{"compound": "NbAg", "space_group": "Pm-3m", "method": "rSCAN", "energy of mixing from Nb and Ag in the Im-3m structure [meV/atom]": 544.2}